Simulation summary

Formula  Space group  Theory  Result
MgW₂O₆  Pmn2₁, #31  r2SCAN+U and HSE06  ε_s 32.0
CdHg₃Zn₄S₈  P3m1, #156  GGA-PBEsol  lowest optical phonon frequency at Γ (imaginary shown as negative) 17.96 cm⁻¹